Computed values

| crystal | symmetry | method | result |
|---|---|---|---|
| K2CeSnSe4 | P2/m | r2SCAN+rVV10 | electron effective mass 41.00 mₑ |
| Ni₆ZrHf₂Mg₃ | Immm | PET-OMat-S (machine-learned potential) | cell volume per atom 15.0 Å³ per atom |
| Ta₂Ba₅O₉Cl₂ | P6₃/mmc | r2SCAN | formation enthalpy -3.21 eV atom⁻¹ |
| Pd₃Nb | P6₃/mmc | r2SCAN | shear modulus G 86 GPa; modulus of elasticity 228 GPa |